First-principles data

[GGA-PBEsol] Ni3TeO6 [#146]: unit cell volume (hexagonal axes, Z = 3) = 305.8 Å³